formula	space group	theory	calculated smallest direct gap [eV]
CsLiTiS₃ (cesium lithium titanium sulfide)	Cmcm	HSE06	2.16